{"compound": "CuBS₂", "space_group": "Pmc2₁, orthorhombic", "method": "r²SCANh", "net magnetization [Bohr magnetons per atom]": 0.00}
{"compound": "SiGe", "space_group": "P-6m2", "method": "WC", "remark": "doubtful: the gap is so narrow that the bands may be inverted", "me* [m₀]": 0.39}